We ran r2SCAN, for the best-conducting or the mean polarisation on tetragonal Pd5SnTe2 [No. 139] (remark: above a zero of ε1 at 0.57 eV that is too damped to count) and found that its ħω_p of the lowest plasmon (most conductive polarisation or polarisation average) is 14.05 eV.
We ran r²SCAN on Sr2Ca6Ir [Fm-3m] and found that its absorptive part of the interband relative permittivity at 3 eV is 3.6 and its absorptive part of the interband relative permittivity at 5 eV is 2.4.
We ran HSE06 on orthorhombic Ca2HfO4 [No. 55] and found that its theoretical smallest direct gap is 5.47 eV.
When a random alloy of VxMn1−xB (x = 0.5) [No. 63] is calculated with r²SCAN, the average V–B nearest-neighbor distance is 2.23 Å and the average Mn–B nearest-neighbor distance is 2.22 Å.